DFT results

CClF₃ (space group No. 36), under an applied pressure of 6 GPa; HSE06+D3; lowest optical-branch frequency at the BZ center (negative for an imaginary mode) 62.25 1/cm
GeO₅Sn₃ (space group No. 4); r²SCAN; elastic modulus c11 74.5 GPa; elastic modulus c12 25.4 GPa; elastic modulus c13 12.2 GPa; elastic modulus c22 55.4 GPa; elastic modulus c23 17.7 GPa; elastic modulus c33 101 GPa
F₆NiRe (space group No. 148); r2SCAN+U; Ni magnetic moment -1.74 Bohr magnetons; Re magnetic moment 1.47 Bohr magnetons; F magnetic moment 0.04 Bohr magnetons
N₆Ti₄Zr (space group No. 12); GGA-PBEsol; modulus of rigidity 165 GPa; modulus of elasticity in tension 402 GPa
Al₄Ge₂IrY₂ (space group No. 139); r²SCAN; CIELAB lightness 71; a* 1; CIE b* -3; chroma C* 3
BiO₃Sc (space group No. 12); r2SCAN shifted to the HSE06 gap; n(0) 2.25; ε∞ 5.05; index of refraction n for 589 nm light 2.33; long-wavelength birefringence 0.090; birefringence (λ = 589 nm) 0.117; Abbe number 20
In₃Mg₄Sn (space group No. 51); r²SCAN; reflectance at a wavelength of 450 nm 84 %; reflectance at a wavelength of 550 nm 79 %; reflectance at a wavelength of 633 nm 80 %; reflectance at a wavelength of 650 nm 80 %
Cu3VSe4 (space group P-43m), at 600 K; r²SCAN; 3rd-order/2nd-order force ratio in percent for thermal displacements with classical statistics 27; percentage share of four-phonon interactions in the scattering of heat-conducting phonons 21; 100 × κC/(κP + κC) 3
Y2CoPd (space group P4/mmm); r²SCAN; bulk modulus B0 86 GPa
InZn₂ (space group No. 166); MACE-MPA-0 (machine-learned potential); lowest optical-branch frequency at the BZ center (negative for an imaginary mode) 93.10 1/cm
Ca₃F₈K₂ (space group No. 12); r²SCAN; ΔE(VB1–VB2) 0.00 eV
Cu2CdGeSe3S (space group Cm), Al on Ge's site, in the growth that favours it most; r2SCAN with HSE06 band edges; energy of formation for net charge 0 with the electron chemical potential at the VBM 1.15 eV; energy of formation for net charge -1 with the electron chemical potential at the VBM 1.20 eV
Al₂Ge₂H₁₂N₂ (space group No. 14); r2SCAN+rVV10; electron effective mass m* 0.85 m_0
In₄Ir₂Zn (space group No. 166); r²SCAN; density of states at the Fermi energy 0.43 per eV per atom
SrBr2 (space group Pbca), (210) surface; r²SCAN; surface formation energy 0.25 J/m²
CuO₄W (space group No. 14); r2SCAN+U; shortest W–O bond length 1.83 Å; shortest Cu–O bond length 1.88 Å
CuLa₃O₂S₃ (space group No. 62), calculated at 600 K; r²SCAN; intragrain lattice thermal conductivity along a for a grain size of 100 nm 1.2 W m-1 K-1; κL along b in a single 100 nm grain 1.9 W m-1 K-1; phonon thermal conductivity in the c direction inside one 100 nm grain 0.86 W m-1 K-1
AsCd₂Cl (space group No. 122); PBEsol+D3 (remark: without LO-TO splitting); maximum zone-center phonon frequency (no LO-TO splitting) 271 1/cm
Ga₄Ir₃La₂Ru (space group No. 115); r²SCAN; CIELAB lightness 80; a* -2; CIE b* 2; chroma C* 3
Cs₂MnSe₂ (space group No. 72), calculated at 300 K; r2SCAN+rVV10; 50% quantile of the κL-weighted phonon frequency distribution for a 100 nm grain size 30 1/cm; 90% quantile of the κL-weighted phonon frequency distribution for a 100 nm grain size 97 1/cm
Sr2Zn(OH)6 (space group P21/c); r²SCAN; modulus of rigidity 32.8 GPa; modulus of elasticity in tension 83.4 GPa; negative ratio of transverse to axial strain 0.27; crystallographic density Dx 3.98 g cm⁻³; bulk modulus (K) 60.6 GPa; universal anisotropy index (5G_V/GR + KV/KR − 6) 0.24
Cd₂Te₃Zn (space group No. 156), +1% equibiaxial strain in (0001); HSE; strain perpendicular to the (0001) plane -0.698 %
Pb₂Zr (space group No. 63); GGA-PBEsol; computed bandgap energy 0.00 eV
NiO₆SnTe (space group No. 163); r2SCAN+U; enthalpy of formation -1.45 eV atom⁻¹